| compound | symmetry | system | functional | avg. distance from Pd to its 12 NNs [Å] |
|---|---|---|---|---|
| Fe4Pd3Pt | C222, orthorhombic | - | r²SCAN | 2.694 |
| V2Ni3Pd3 | Pmmm | 1 + 1 superlattice | r²SCAN | 2.639 |